Calculated properties

At the BLYP level, AlB2-type vanadium diboride shows a cell volume V (3 atoms) of 24.27 Å³ and a volume per atom of 8.090 Å³.

At the DFT-PBE level, cubic ordered Si₀.₈₇₅Ge₀.₁₂₅ (space group P4̄3m) shows a conventional cell volume of 167.1 Å³, a number of atoms in the cell of 8 and a volume per atom of 20.89 Å³.